Q: What does r²SCAN give for ScFe6Ga6 (Immm)?
A: The vibrational entropy (50 K) is 25 J/(mol K), the vibrational entropy (100 K) is 108 J/(mol K), the vibrational entropy (200 K) is 269 J/(mol K), the vibrational entropy (298 K) is 384 J/(mol K), the vibrational entropy (600 K) is 601 J/(mol K) and the vibrational entropy (1000 K) is 764 J/(mol K).

Task: estimate the r2SCAN+rVV10 result for CdI2-type SnSe2.
Answer: vibrational entropy (50 K) 15.6 J/(mol K), vibrational entropy (100 K) 43.8 J/(mol K), vibrational entropy (200 K) 87.0 J/(mol K), vibrational entropy (298 K) 114.9 J/(mol K), vibrational entropy (600 K) 166.2 J/(mol K) and vibrational entropy (1000 K) 204.0 J/(mol K)
Experimentally, it has a standard entropy of 118 J/(mol K) (298 K).

Task: estimate the r²SCAN result for Tm2Cu(SO4)2(TeO3)2 (P-1).
Answer: vibrational entropy (50 K) 36 J/(mol K), vibrational entropy (100 K) 120 J/(mol K), vibrational entropy (200 K) 284 J/(mol K), vibrational entropy (298 K) 418 J/(mol K), vibrational entropy (600 K) 712 J/(mol K) and vibrational entropy (1000 K) 960 J/(mol K)

Q: What does r²SCAN give for BaDy2PdO5 (P4/mbm)?
A: The vibrational entropy (50 K) is 19.8 J/(mol K), the vibrational entropy (100 K) is 68.4 J/(mol K), the vibrational entropy (200 K) is 159.3 J/(mol K), the vibrational entropy (298 K) is 229.5 J/(mol K), the vibrational entropy (600 K) is 370.8 J/(mol K) and the vibrational entropy (1000 K) is 481.5 J/(mol K).

Task: estimate the r2SCAN+U result for MnFe2Sb2(PO4)6 (R-3).
Answer: vibrational entropy (50 K) 42 J/(mol K), vibrational entropy (100 K) 144 J/(mol K), vibrational entropy (200 K) 371 J/(mol K), vibrational entropy (298 K) 570 J/(mol K), vibrational entropy (600 K) 1036 J/(mol K) and vibrational entropy (1000 K) 1438 J/(mol K)

Task: estimate the r²SCAN result for CaFe2As2 (I4/mmm).
Answer: vibrational entropy (50 K) 19.0 J/(mol K), vibrational entropy (100 K) 59.0 J/(mol K), vibrational entropy (200 K) 125.5 J/(mol K), vibrational entropy (298 K) 171.0 J/(mol K), vibrational entropy (600 K) 255.0 J/(mol K) and vibrational entropy (1000 K) 318.5 J/(mol K)

Q: What does r²SCAN give for Na2Si2O5 (P2_1/c)?
A: The vibrational entropy (50 K) is 8.1 J/(mol K), the vibrational entropy (100 K) is 36.0 J/(mol K), the vibrational entropy (200 K) is 99.9 J/(mol K), the vibrational entropy (298 K) is 154.8 J/(mol K), the vibrational entropy (600 K) is 279.0 J/(mol K) and the vibrational entropy (1000 K) is 384.3 J/(mol K).
In the lab, it shows a standard entropy of 39.21 cal/(mol K) (β, 298 K, form stable up to 951 K).

Task: estimate the r²SCAN result for MnGaSn (I4/mmm).
Answer: vibrational entropy (50 K) 13.5 J/(mol K), vibrational entropy (100 K) 42.6 J/(mol K), vibrational entropy (200 K) 86.1 J/(mol K), vibrational entropy (298 K) 114.3 J/(mol K), vibrational entropy (600 K) 165.3 J/(mol K) and vibrational entropy (1000 K) 203.4 J/(mol K)

Task: estimate the r²SCAN result for InAlO3 (R-3).
Answer: vibrational entropy (50 K) 3.5 J/(mol K), vibrational entropy (100 K) 15.0 J/(mol K), vibrational entropy (200 K) 47.0 J/(mol K), vibrational entropy (298 K) 78.5 J/(mol K), vibrational entropy (600 K) 151.0 J/(mol K) and vibrational entropy (1000 K) 211.5 J/(mol K)

Task: estimate the r²SCAN result for CoInCrS3 (P2_1/m).
Answer: vibrational entropy (50 K) 31.2 J/(mol K), vibrational entropy (100 K) 72.6 J/(mol K), vibrational entropy (200 K) 144.6 J/(mol K), vibrational entropy (298 K) 196.8 J/(mol K), vibrational entropy (600 K) 296.4 J/(mol K) and vibrational entropy (1000 K) 371.4 J/(mol K)

Q: What does r²SCAN give for Ga2AlCrSe6 (C2/c)?
A: The vibrational entropy (50 K) is 44 J/(mol K), the vibrational entropy (100 K) is 123 J/(mol K), the vibrational entropy (200 K) is 253 J/(mol K), the vibrational entropy (298 K) is 343 J/(mol K), the vibrational entropy (600 K) is 512 J/(mol K) and the vibrational entropy (1000 K) is 638 J/(mol K).

Q: What does r²SCAN give for SrGaS3 (P-1)?
A: The vibrational entropy (50 K) is 20.5 J/(mol K), the vibrational entropy (100 K) is 57.5 J/(mol K), the vibrational entropy (200 K) is 119.0 J/(mol K), the vibrational entropy (298 K) is 162.5 J/(mol K), the vibrational entropy (600 K) is 245.5 J/(mol K) and the vibrational entropy (1000 K) is 308.0 J/(mol K).

Q: What does r2SCAN+rVV10 give for SnClF (Pnma)?
A: The vibrational entropy (50 K) is 19.5 J/(mol K), the vibrational entropy (100 K) is 46.2 J/(mol K), the vibrational entropy (200 K) is 86.7 J/(mol K), the vibrational entropy (298 K) is 113.7 J/(mol K), the vibrational entropy (600 K) is 164.4 J/(mol K) and the vibrational entropy (1000 K) is 202.2 J/(mol K).

Task: estimate the r²SCAN result for Nb2RuPtSn2 (I-42d).
Answer: vibrational entropy (50 K) 16.2 J/(mol K), vibrational entropy (100 K) 61.2 J/(mol K), vibrational entropy (200 K) 141.0 J/(mol K), vibrational entropy (298 K) 195.6 J/(mol K), vibrational entropy (600 K) 297.0 J/(mol K) and vibrational entropy (1000 K) 372.6 J/(mol K)

Q: What does r²SCAN give for antiperovskite Ca3SnO (Pm-3m)?
A: The vibrational entropy (50 K) is 12.5 J/(mol K), the vibrational entropy (100 K) is 47.5 J/(mol K), the vibrational entropy (200 K) is 109.5 J/(mol K), the vibrational entropy (298 K) is 153.5 J/(mol K), the vibrational entropy (600 K) is 236.5 J/(mol K) and the vibrational entropy (1000 K) is 299.5 J/(mol K).

Q: What does r2SCAN+U give for MgNiF5 (P21/c)?
A: The vibrational entropy (50 K) is 7.7 J/(mol K), the vibrational entropy (100 K) is 33.6 J/(mol K), the vibrational entropy (200 K) is 93.8 J/(mol K), the vibrational entropy (298 K) is 144.9 J/(mol K), the vibrational entropy (600 K) is 253.4 J/(mol K) and the vibrational entropy (1000 K) is 339.5 J/(mol K).

Q: What does r2SCAN+rVV10 give for CrGeS3 (P2_1/m)?
A: The vibrational entropy (50 K) is 10.0 J/(mol K), the vibrational entropy (100 K) is 35.5 J/(mol K), the vibrational entropy (200 K) is 90.5 J/(mol K), the vibrational entropy (298 K) is 132.5 J/(mol K), the vibrational entropy (600 K) is 214.5 J/(mol K) and the vibrational entropy (1000 K) is 277.5 J/(mol K).

Q: What does r²SCAN give for SrCuSF (P4/nmm)?
A: The vibrational entropy (50 K) is 15.6 J/(mol K), the vibrational entropy (100 K) is 46.0 J/(mol K), the vibrational entropy (200 K) is 97.2 J/(mol K), the vibrational entropy (298 K) is 132.8 J/(mol K), the vibrational entropy (600 K) is 200.0 J/(mol K) and the vibrational entropy (1000 K) is 250.4 J/(mol K).

Task: estimate the r²SCAN result for Cs2Cd(SeO3)2 (R-3m).
Answer: vibrational entropy (50 K) 50 J/(mol K), vibrational entropy (100 K) 128 J/(mol K), vibrational entropy (200 K) 245 J/(mol K), vibrational entropy (298 K) 330 J/(mol K), vibrational entropy (600 K) 500 J/(mol K) and vibrational entropy (1000 K) 635 J/(mol K)

Task: estimate the r²SCAN result for Tm6UO12 (R-3).
Answer: vibrational entropy (50 K) 34 J/(mol K), vibrational entropy (100 K) 118 J/(mol K), vibrational entropy (200 K) 283 J/(mol K), vibrational entropy (298 K) 422 J/(mol K), vibrational entropy (600 K) 712 J/(mol K) and vibrational entropy (1000 K) 946 J/(mol K)

Q: What does r²SCAN give for olivine-type BeAl2O4?
A: The vibrational entropy (50 K) is 0.7 J/(mol K), the vibrational entropy (100 K) is 5.6 J/(mol K), the vibrational entropy (200 K) is 31.5 J/(mol K), the vibrational entropy (298 K) is 65.1 J/(mol K), the vibrational entropy (600 K) is 156.1 J/(mol K) and the vibrational entropy (1000 K) is 237.3 J/(mol K).
Measurements on it find a standard entropy of 66.3 J/(mol K) (chrysoberyl, 298.15 K).

Q: What does r²SCAN give for Rh2O3(II)-type In2O3?
A: The vibrational entropy (50 K) is 6.5 J/(mol K), the vibrational entropy (100 K) is 25.5 J/(mol K), the vibrational entropy (200 K) is 67.5 J/(mol K), the vibrational entropy (298 K) is 103.5 J/(mol K), the vibrational entropy (600 K) is 180.5 J/(mol K) and the vibrational entropy (1000 K) is 242.0 J/(mol K).
In the lab, In2O3 (cubic, Ia-3) shows a standard entropy of 104.2 J/(mol K) (298.15 K).

Task: estimate the r²SCAN result for CuCrZrS4 (Cm).
Answer: vibrational entropy (50 K) 18.2 J/(mol K), vibrational entropy (100 K) 59.5 J/(mol K), vibrational entropy (200 K) 140.0 J/(mol K), vibrational entropy (298 K) 199.5 J/(mol K), vibrational entropy (600 K) 315.0 J/(mol K) and vibrational entropy (1000 K) 403.2 J/(mol K)

Task: estimate the r²SCAN result for 4H-SiC.
Answer: vibrational entropy (50 K) 0.2 J/(mol K), vibrational entropy (100 K) 1.4 J/(mol K), vibrational entropy (200 K) 7.8 J/(mol K), vibrational entropy (298 K) 16.2 J/(mol K), vibrational entropy (600 K) 40.4 J/(mol K) and vibrational entropy (1000 K) 63.2 J/(mol K)
In the lab, SiC (phase not stated) shows a standard entropy of 16.61 J/(mol K) (298.15 K).